Simulation summary

crystal; symmetry; method; result
AlBaLiSb2; I-4m2, No. 119; r2SCAN+rVV10; "conventional cell volume 277.2 Å³; number of atoms in the cell 10; volume per atom 27.72 Å³"
Fe6GaZn; R-3m, No. 166; r2SCAN meta-GGA; "unit cell volume (hexagonal axes) 292.8 Å³; number of atoms in the cell 24"
Co3Sb4Ta3; I-43d, No. 220; r2SCAN+rVV10; cell volume V (Z = 4) 680.0 Å³
K2LiO9Sb3; Pnn2, No. 34; HSE06 hybrid DFT; unit cell volume (60 atoms) 852.0 Å³
CuV2O6; P21/c; r2SCAN+U; "cell volume 209.2 Å³; number of atoms in the cell 18"
AlCuNiZr; P-6m2, No. 187; r2SCAN meta-GGA; cell volume (Z = 2) 119.0 Å³
AuCuSn2; P3m1, No. 156; PET-OMat-S (machine-learned potential); volume of the unit cell (12 atoms) 259.2 Å³
Ba4Zn2Sb3P; Cm; DFT (PBEsol); "unit cell volume (20 atoms) 656.2 Å³; volume per atom 32.81 Å³"
ordered CsGe0.5Si0.5; I-4c2, No. 120; r2SCAN meta-GGA; volume of the unit cell (64 atoms) 2460 Å³
In2TeS; Cm; PBE+D3(BJ); "volume of the conventional unit cell 245.0 Å³; number of formula units Z 2"
Cs3I5Li2; Imm2, No. 44; MS-PBEl; "unit cell volume 936.2 Å³; number of formula units Z 2"
Al2BRh6; Fm-3m, No. 225; MACE-MPA-0 (machine-learned potential); "volume of the conventional unit cell 489.3 Å³; number of formula units Z 4; volume per atom 13.59 Å³"